DFT results

With r2SCAN, we obtain for YHfN (P-6m2, #187) a lowest optical phonon at the zone centre (negative if imaginary) of 54.38 cm⁻¹. Calculations on AgHg2GaSe3S (Cm, #8) with PET-OMat-S+D3(BJ) (machine-learned potential) yield a lowest optical phonon at the zone centre (negative if imaginary) of 18.92 cm⁻¹. With r²SCAN+D3(BJ)-ATM, we obtain for Ba4SeS2Te (Pmmm) a lowest optical phonon at the zone centre (negative if imaginary) of 42.99 cm⁻¹, a mean electronic relative permittivity of 4.772 and a long-wavelength refractive index (mean over directions) of 2.184. Calculations on hexagonal tungsten silicide (uniaxially strained by -1% along [1-100]) with PBEsol yield a lowest optical phonon at the zone centre (negative if imaginary) of 155.0 cm⁻¹. Calculations on Al2Se2S (Cm) (on the lattice of Ga2Se2S) with MACE-MPA-0+D3(BJ) (machine-learned potential) yield a lowest optical phonon at the zone centre (negative if imaginary) of 47.28 cm⁻¹. With PET-OMat-S (machine-learned potential), we obtain for CrRu6Sn (P4/mmm, #123) a lowest optical phonon at the zone centre (negative if imaginary) of 69.22 cm⁻¹. With r2SCAN, we obtain for Ga2AlIn2As5 (R3m) a lowest optical phonon at the zone centre (negative if imaginary) of 37.28 cm⁻¹. Calculations on YNbN2 (P6_3/mmc, #194) with PBEsol yield a lowest optical phonon at the zone centre (negative if imaginary) of 117.4 cm⁻¹. Calculations on ZnSnBi2 (I-42d, #122) with r2SCAN yield a lowest optical phonon at the zone centre (negative if imaginary) of 30.54 cm⁻¹. Calculations on Ir4P4Te3S (R3, #146) with HISS yield a lowest optical phonon at the zone centre (negative if imaginary) of 114.3 cm⁻¹. Calculations on LiNbIrIn (F-43m) with vdW-DF-C09 yield a lowest optical phonon at the zone centre (negative if imaginary) of 173.9 cm⁻¹. With r2SCAN, we obtain for YGa4AlN6 (P3m1, #156) a lowest optical phonon at the zone centre (negative if imaginary) of 34.39 cm⁻¹, a mean electronic relative permittivity of 5.681, a long-wavelength refractive index (mean over directions) of 2.384 and a birefringence (extraordinary less ordinary index) of -0.071. With HSEsol, we obtain for NbNi2Si2 (I4/mmm, #139) (constrained to the ZrNi2Si2 lattice) a lowest optical phonon at the zone centre (negative if imaginary) of 106.4 cm⁻¹. Calculations on Ta3Cr2 (I4/mmm) (on the lattice of Ta3Mo2) with PBEsol yield a lowest optical phonon at the zone centre (negative if imaginary) of 44.94 cm⁻¹. Calculations on scandium orthotantalate (I4_1md, #109) (constrained to the IrTaO4 lattice) with r2SCAN yield a lowest optical phonon at the zone centre (negative if imaginary) of 94.29 cm⁻¹, a mean electronic relative permittivity of 4.766, a long-wavelength refractive index (mean over directions) of 2.183 and a birefringence (extraordinary less ordinary index) of 0.064. With PBEsol, we obtain for diyttrium dioxide sulfide (C2/c, #15) (constrained to the Bi2O2S lattice) a lowest optical phonon at the zone centre (negative if imaginary) of -44.17 cm⁻¹, a mean electronic relative permittivity of 5.576 and a long-wavelength refractive index (mean over directions) of 2.361. Experimentally, unstrained Y2O2S (P-3m1) has a refractive index of 2.16. Calculations on Sc2Zr2BiSb (I4mm, #107) with r2SCAN yield a lowest optical phonon at the zone centre (negative if imaginary) of 74.25 cm⁻¹. With PBEsol, we obtain for Sn2Si3Ge5 (R3m, #160) (+2.25% shear, axes [0001] and [1-100]) a lowest optical phonon at the zone centre (negative if imaginary) of 35.83 cm⁻¹. With r2SCAN, we obtain for Sr2Pd2Ag (P4/mbm) a lowest optical phonon at the zone centre (negative if imaginary) of 25.09 cm⁻¹. Calculations on MgZnTe2 (I-42d, #122) (biaxially strained by -0.5% in the (110) plane) with HSE06 yield a lowest optical phonon at the zone centre (negative if imaginary) of 56.80 cm⁻¹. Calculations on Ca2ZnCd3Ga2Al2 (C2, #5) (+2.25% shear, axes [001] and [010]) with SevenNet-0 (machine-learned potential) yield a lowest optical phonon at the zone centre (negative if imaginary) of 33.92 cm⁻¹. With PBEsol, we obtain for NbW3RuC5 (P3m1, #156) a lowest optical phonon at the zone centre (negative if imaginary) of 95.67 cm⁻¹, a resistivity from phonons at 300 K (in the basal plane) of 28.80 μΩ cm, a resistivity from phonons at 300 K (along c) of 172.7 μΩ cm, an electron-phonon coupling constant λ of 0.230 and an electrons' mean free path at 300 K of 6.729 nm. Calculations on Pd4Au (Immm, #71) (+1.5% biaxial strain in (010), no Poisson relaxation) with r2SCAN yield a lowest optical phonon at the zone centre (negative if imaginary) of 59.01 cm⁻¹. With vdW-DF-C09, we obtain for Pt3Rh (Pm-3m, #221) a lowest optical phonon at the zone centre (negative if imaginary) of 132.2 cm⁻¹. Calculations on Au9Li (Pmmm, #47) with PET-MAD-S 1.6 (machine-learned potential) yield a lowest optical phonon at the zone centre (negative if imaginary) of 20.10 cm⁻¹. With SevenNet-0 (machine-learned potential), we obtain for Ag2CdSiSSe3 (Cm, #8) (biaxially strained by +2% in the (001) plane) a lowest optical phonon at the zone centre (negative if imaginary) of 33.13 cm⁻¹. Calculations on Pb2ZnO2Br2 (C2/m, #12) with BEEF-vdW yield a lowest optical phonon at the zone centre (negative if imaginary) of 49.81 cm⁻¹. With PBEsol, we obtain for PbGeSi8 (R3m, #160) (remark: metallic, and in good metals electrons carry most of the heat; the lattice part leaves out scattering by electrons, so may be too high) a lowest optical phonon at the zone centre (negative if imaginary) of 37.12 cm⁻¹, a mean lattice thermal conductivity at 300 K of 13.67 W/(m K), a lattice thermal conductivity across the c axis at 300 K of 19.70 W/(m K) and a mean lattice thermal conductivity at 300 K with a single isotope of each element of 14.87 W/(m K). Calculations on TaMo6 (R-3m, #166) (+2% biaxial strain in (0001), no Poisson relaxation) with PBEsol yield a lowest optical phonon at the zone centre (negative if imaginary) of 150.0 cm⁻¹. With r2SCAN, we obtain for β-beryllium monoxide (uniaxially strained by +1% along [110]) a lowest optical phonon at the zone centre (negative if imaginary) of 190.7 cm⁻¹. Calculations on Ir2Ni (P-3m1, #164) (uniaxially strained by -1% along [11-20]) with MACE-MPA-0 (machine-learned potential) yield a lowest optical phonon at the zone centre (negative if imaginary) of 89.36 cm⁻¹. Calculations on Rb2SrOsO6 (Fm-3m, #225) with PBEsol yield a lowest optical phonon at the zone centre (negative if imaginary) of 68.20 cm⁻¹.